{"formula": "RaH₂F₄", "sg": "#70", "xc": "r2SCAN", "calculated minimum direct band gap with spin-orbit coupling [eV]": 7.47}
{"formula": "SnAcCsS₃", "sg": "#11", "xc": "r²SCAN+rVV10", "calculated minimum direct band gap with spin-orbit coupling [eV]": 1.45}
{"formula": "SrTiTeO6", "sg": "P-31c", "xc": "r2SCAN", "calculated minimum direct band gap with spin-orbit coupling [eV]": 3.27}